{"compound": "rhombohedral Sn4SiC5", "space_group": "No. 160", "method": "r2SCAN+rVV10", "unit cell volume (hexagonal axes) [Å³]": 488.3, "number of atoms in the cell": 30, "volume per atom [Å³]": 16.28}
{"compound": "hexagonal NbCsSe3", "space_group": "No. 186", "method": "HSEsol", "cell volume V [Å³]": 300.1, "number of formula units Z": 2}
{"compound": "B2 CoGa", "space_group": "Pm-3m", "method": "hybrid DFT (HSE06)", "unit cell volume [Å³]": 22.86, "number of atoms in the cell": 2, "volume per atom [Å³]": 11.43}
{"compound": "monoclinic Ge7F16", "space_group": "No. 9", "method": "r2SCAN+rVV10", "unit cell volume [Å³]": 1320, "number of formula units Z": 4, "volume per atom [Å³]": 14.35}